First-principles data

With SevenNet-0 (machine-learned potential), we obtain for Au<sub>3</sub>Mn<sub>4</sub>Rh (space group I4/mmm) (remark: not the ground state) an isotropic shear modulus μ (Hill approximation) of 17.88 GPa, a Hill-averaged Young's modulus of 51.18 GPa, a C<sub>11</sub> of 123.4 GPa, a C<sub>12</sub> of 119.9 GPa, a C<sub>13</sub> of 133.6 GPa and a C<sub>33</sub> of 170.0 GPa. With r²SCAN, we obtain for Ag<sub>2</sub>Ca<sub>4</sub>N (space group I4<sub>1</sub>/amd) a R(450 nm) of 46 %, a R(550 nm) of 47 %, a R(633 nm) of 39 % and a R(650 nm) of 37 %. Calculations on BaBe<sub>4</sub>CaP<sub>4</sub> (space group Cmmm) with diffusion Monte Carlo on cohesion (with LDA's fixed nodes) yield a DMC cohesive energy of 3.84 eV/atom. With GAM, we obtain for S<sub>2</sub>SeY<sub>3</sub> (space group P-3m1) a ΔE<sub>f</sub> of -1.38 eV/atom. With r²SCAN+U+rVV10 shifted to the HSE06 gap, we obtain for Br<sub>3</sub>CsNi (space group P6<sub>3</sub>/mmc) a RI at 589 nm (polarization ⊥ c) of 1.93 and an index of refraction along c at a wavelength of 589 nm of 1.96. With r²SCAN, we obtain for LaMg<sub>2</sub>Pd<sub>2</sub>Sn<sub>2</sub> (space group R-3m) a shortest Pd–Sn bond length of 2.72 Å, a shortest Mg–Pd bond length of 2.77 Å and a shortest La–Sn bond length of 3.31 Å. With r²SCAN+rVV10, we obtain for I<sub>6</sub>Tl<sub>2</sub>Zr (space group R-3) a modulus of elasticity in shear of 5 GPa and a Young's modulus of elasticity of 12 GPa. With r²SCAN+rVV10, we obtain for KS<sub>2</sub>Tb (space group R-3m) (300 K) a lattice thermal conductivity along the a axis within a single 100 nm grain of 4.5 W m-1 K-1, a lattice contribution to the thermal conductivity along b within one grain of size 100 nm of 4.5 W m-1 K-1 and a lattice thermal conductivity along the c axis within a single 100 nm grain of 1.7 W m-1 K-1. Calculations on the 193Ir Mössbauer parameters of IrPtTe<sub>4</sub> (space group P2/m) with r²SCAN+rVV10 yield an iridium isomer shift referenced to metallic iridium of -0.49 mm/s. With r²SCAN, we obtain for AlBaO<sub>4</sub> (space group P1) a mass density of 4.06 g/cm³, an energy relative to competing phases of 46 meV/atom and an energy of cohesion of 5.25 eV/atom. Calculations on a missing W atom in 3R-S<sub>2</sub>W with r²SCAN+rVV10 with HSE06 band edges (remark: further charges may be stable) yield a zero-phonon line (ZPL) for hole capture at q = -2 of 0.81 eV, a relaxation energy E<sub>rel</sub> (hole capture, initial charge -2) of 0.05 eV, an emission maximum assuming radiative hole capture by a center of charge -2 of 0.76 eV and an emission bandwidth at 300 K for hole capture by a center of charge -2 of 0.12 eV. With r²SCAN+rVV10, we obtain for Ba<sub>2</sub>ZnSb<sub>2</sub>(110) deposited on MnTe(0001) a work of separation of 0.356 J m⁻², a shortest film–substrate distance of 3.52 Å and an interface dipole barrier of -1.97 eV. Calculations on Y5Ge3 on AlGaN2(0001) with r²SCAN yield an interfacial energy γ of 0.96 J m⁻². With r²SCAN+rVV10, we obtain for Ti<sub>3</sub>InN(111) deposited on ZrSe<sub>2</sub>(0001) (remark: this method failed a lab check: work of separation) a work of separation of 1.49 J m⁻². Calculations on CHfTa (space group Pnma) with r²SCAN yield a magnitude of C<sub>Q</sub>(Ta) of 458 MHz, a highest pure quadrupole resonance frequency of tantalum of 98.1 MHz, a main component V<sub>zz</sub> of the EFG tensor at C of -0.31 ×10²¹ V/m² and an EFG asymmetry parameter η at the C site of 0.39. With r²SCAN+U, we obtain for CrRhO4 (space group P21/c) a plasma frequency of 2.08 eV, a root mean square (RMS) electron velocity on the Fermi surface of 3.39 ×10⁵ m/s, a λ × ρ<sub>0</sub> of 40.7 ×10⁻¹⁶ Ω m², a minimum unscreened plasma frequency of 1.96 eV, a maximum plasma frequency of 2.14 eV and a best-axis ρλ of 38.8 ×10⁻¹⁶ Ω m².